According to r2SCAN+rVV10, a rock-salt NbN(100)/CuAl2(101) junction has a work of separation of 1.70 J/m^2, a shortest nearest-neighbor distance across the interface of 1.92 Å and a Φ(film) − Φ(substrate) of -1.46 eV. At the r2SCAN+rVV10 level, P-6m2 WN(0001) on P21 HfZrO4(102) [ferroelectric hafnia (210)] (remark: this method failed a lab check: work of separation) shows a work of separation of 2.30 J/m^2. According to r2SCAN+rVV10, an InTe(110)/ScNi2(110) junction, fit 4 has a work of separation of 2.47 J/m^2, a shortest nearest-neighbor distance across the interface of 2.49 Å and a Φ(film) − Φ(substrate) of -0.00780 eV. According to r2SCAN+rVV10, a HfB2(11-20)/SrIn2O4(100) junction (remark: this method failed a lab check: work of separation) has a work of separation of 3.14 J/m^2. At the r2SCAN+rVV10 level, an InSe(0001) [P63/mmc]/Sr2ZnN2(110) junction shows a work of separation of 0.39 J/m^2, a shortest nearest-neighbor distance across the interface of 3.20 Å and an interface dipole barrier of 0.97 eV. At the r2SCAN+rVV10 level, a hexagonal Co(0001)/hexagonal MoTe2(0001) junction (remark: this method failed a lab check: work of separation) shows a work of separation of 1.19 J/m^2. At the r2SCAN+rVV10 level, a ferroelectric orthorhombic HfO2(110)/MgTiO3(10-14) junction shows a work of separation of 2.03 J/m^2, a shortest nearest-neighbor distance across the interface of 1.96 Å and an interface dipole barrier of -0.811 eV. According to r2SCAN+rVV10, a La2TiO5(100)/SnO(001) junction has a work of separation of 0.59 J/m^2, a shortest nearest-neighbor distance across the interface of 2.75 Å and an interface dipole barrier of -0.93 eV. At the r2SCAN+rVV10 level, Nb(110) deposited on CrB-type NbB(111) (remark: this method failed its lab check) shows a work of separation of 4.61 J/m^2, a metal–substrate work of adhesion W_a (not exceeding 2σ_metal) of 4.61 J/m^2 and a Young's contact angle of 31 degrees. According to r2SCAN+rVV10, a Bi2Se3(0001)/Bi2Te2Se(0001) junction has a work of separation of 0.308 J/m^2 and a shortest nearest-neighbor distance across the interface of 3.72 Å. At the r2SCAN+rVV10 level, an YSi(001)/HoTl(110) junction shows a work of separation of 1.97 J/m^2, a shortest nearest-neighbor distance across the interface of 2.75 Å and a Φ(film) − Φ(substrate) of -0.530 eV. At the r2SCAN+rVV10 level, a CuTe(001)/GaP(100) junction, fit 3 (remark: this method failed a lab check: work of separation) shows a work of separation of 0.296 J/m^2.